LuMnRh2 (Fm-3m)
functional: a learned potential, Reuss's bound at 300 K, on a structure that the potential relaxed and DFT didn't
Reuss bulk modulus at 300 K by a learned potential: 138.1 GPa

Mg2PI (R-3m)
functional: r²SCAN+rVV10
density-of-states mass of the electrons: 2.28 mₑ
electron mass in the lightest direction: 0.33 mₑ
electron mass in the heaviest direction: 4.05 mₑ
electrons' distance to the next band at their edge: 0.14 eV
density-of-states mass of the holes: 2.25 mₑ
hole mass in the lightest direction: 0.36 mₑ

NaY2FeO6 (P21/c)
functional: PBE
volume: 11.7 Å³ per atom

Heusler LiPd2Ge, -3% strain along [001], no Poisson relaxation
functional: PET-MAD-S 1.6 (machine-learned potential)
lowest optical phonon at the zone centre (negative if imaginary): 123.9 cm⁻¹

Ce4H(NH2)3N4 (Pm)
functional: PBEsol
calculated least direct gap: 1.27 eV

MoIrB (P-62m)
functional: PBE
net moment: 0.00 μB per atom

NaNbS2 (P63/mmc)
functional: PBEsol
hole mass (harmonic mean over directions): 0.637 m_e

zinc-blende silver chloride
functional: PBE
energy of formation: -0.47 eV per atom
expt.: AgCl (Fm-3m): formation enthalpy -127 kJ/mol (298 K)